Computed values

1. HfTiB$_{3}$ [Cmcm]: r2SCAN states at Fermi level with spin-orbit coupling 0.35 per eV per atom, cohesive energy with spin-orbit coupling 6.79 eV/atom
2. NiCu$_{3}$Al$_{4}$ [Cmmm]: PBEsol volume 13 Å³/atom
3. Ba7Ga4Ge9 [Fmm2]: r2SCAN mean Bader charge (Ba) 1.22 e, mean Bader charge (Ga) -0.16 e, mean Bader charge (Ge) -0.88 e
4. Ho$_{3}$NTe$_{3}$ [P2$_{1}$/c]: r2SCAN+rVV10 field gradient Vzz (N) 0.88 ×10²¹ V/m², field gradient's asymmetry (N) 0.30, quadrupole coupling size (N) 0.436 MHz, highest NQR line (N) 0.360 MHz
5. InAl$_{2}$NAs$_{2}$ [P3m1]: SCAN0 calculated band gap 1.0 eV
6. Be$_{2}$SnSiAs$_{4}$ [I$\bar{4}$]: HSE06 volume 20 Å³/atom
7. bilayer with CdPSe$_{3}$ on top of HfNI: HSE06 with r2SCAN's spin-orbit shift calculated lower sheet's gap 1.367 eV, calculated upper sheet's gap 2.368 eV
8. SrScIn$_{4}$O$_{8}$ [R3m]: r2SCAN electrons per atom (filled shells, O 2p) 5.0, band centre from the Fermi level (filled shells, O 2p) -4.97 eV
9. Nb2TaMo [Fm-3m]: r2SCAN calculated band gap 0.0 eV
10. CeCo2Si2 [I4/mmm]: r2SCAN nearest neighbours (Co–Si) 2.28 Å, nearest neighbours (Ce–Co) 3.11 Å
11. Ba$_{5}$Co$_{5}$O$_{13}$F [Cc]: r2SCAN+U volume 14 Å³/atom
12. SiGe$_{3}$S$_{6}$Se$_{2}$ [P1]: r2SCAN (remark: doubtful: it includes the strain energy of another functional's geometry) formation energy -0.4 eV/atom
13. Pd$_{5}$Au$_{2}$In [I4/mmm]: PBEsol+SOC superconducting temperature at other mu star (0.10) 0.00 K, superconducting temperature at other mu star (0.16) 0.00 K
14. (21$\bar{3}$4) BaSrSeS surface [R3m], top layer BaSrSeS, then BaSrSeS, from the bulk band edges: r2SCAN+rVV10 surface ionization energy 4.7 eV
15. Y$_{2}$Te$_{3}$ [Immm], start: r²SCAN: G0W0@r2SCAN least direct gap by G0W0 from r2SCAN 2.10 eV, excess of the least direct gap over the band gap by G0W0 from r2SCAN 0.77 eV
16. VSe2H, sheet, two layers, parallel, Se over Se: LDA calculated band gap 1.3 eV
17. C$_{2}$H$_{8}$IN [C2/m], 4.5 GPa: r2SCAN+D3(BJ) longest distance from H to its first shell of neighbours 1.084 Å, change in volume -20.00 %
18. CrZn$_{8}$ [I4/mmm]: r2SCAN states at the Fermi level 0.25 per eV per atom
19. In$_{9}$As$_{40}$Se$_{51}$ glass (at.%): r2SCAN+rVV10 (remark: a learned potential made the glass) density 4.76 g/cm³
20. Rh3IrGe4 [Pm], (10-1) surface, ending in Ge over Ge and RhIr: r2SCAN work function 5.0 eV
21. Ti4IrZn [C2/m]: r2SCAN formation energy -0.5 eV/atom
22. C$_{9}$H$_{6}$Cl$_{2}$N$_{2}$S [P2$_{1}$/c]: r2SCAN+rVV10 field gradient Vzz (S) 17.4 ×10²¹ V/m², field gradient's asymmetry (S) 0.75, quadrupole coupling size (S) 29.2 MHz, highest NQR line (S) 15.9 MHz
23. KNaTeO3·3H2O [P31c]: r2SCAN+SOC valence spin splitting 0.00 meV, conduction spin splitting 20 meV, conduction spin splitting coefficient α 0.22 eV Å
24. monoclinic Ba2CuH6O6 [P2_1/c, no. 14]: r2SCAN energy above hull 0.0 meV/atom, cohesive energy 4.23 eV/atom, density 4.50 g/cm³